Computed values

Calculations on Na2BeF4 (Cmcm) with DFT (r2SCAN) yield a unit cell volume of 327.3 Å³ and a number of atoms in the cell of 28. Calculations on Zr2LaRbO6 (Amm2) with SevenNet-0 (machine-learned potential) yield a unit cell volume of 298.6 Å³ and a number of atoms in the cell of 20. With DFT (PBEsol), we obtain for Ti3N2 (R-3c) a unit cell volume (hexagonal axes) of 328.5 Å³ and a number of formula units Z of 6. With rev-vdW-DF2, we obtain for Ta (Fm-3m) a unit cell volume of 73.95 Å³ and a number of atoms in the cell of 4. Calculations on Lu2S3 (R-3m) with r²SCAN+D3(BJ) yield a unit cell volume (hexagonal axes, Z = 3) of 375.1 Å³ and a volume per atom of 25.01 Å³. With N12, we obtain for Cd2PdPt3Y2 (P3m1) a unit cell volume (Z = 1) of 158.2 Å³. Calculations on CrGeSbO6 (P4_2nm) with r²SCAN+U yield a unit cell volume of 185.0 Å³, a number of formula units Z of 2 and a volume per atom of 10.28 Å³. With DFT (PBEsol), we obtain for ordered Sc0.75Al0.25N (R-3m) a unit cell volume (hexagonal axes) of 250.5 Å³ and a number of atoms in the cell of 24. Calculations on fcc Cu with DFT (r2SCAN) yield a unit cell volume of 45.83 Å³, a number of atoms in the cell of 4 and a volume per atom of 11.46 Å³. With HSE03, we obtain for CoInAl2 (Cmcm) a unit cell volume (Z = 4) of 253.1 Å³ and a volume per atom of 15.82 Å³. With revPBE, we obtain for Hg4CdMgO6 (P3m1) a unit cell volume (Z = 1) of 210.8 Å³. With DFT (PBE), we obtain for ordered Zr0.25Ti0.75O2 (C2/m) a unit cell volume (24 atoms) of 270.2 Å³.